| Compound | Symmetry | Functional | Result |
|---|---|---|---|
| NiPt | P2 | DFT-r2SCAN | sizes of spin moments (with spin-orbit coupling, Pt) 0.32 μB; net spin moment (with spin-orbit coupling) 1.16 μB per formula unit |
| ilmenite-type TlSbO3 | R-3 | G0W0@r2SCAN, before the exciton | calculated band gap by G0W0, before the exciton 4.23 eV |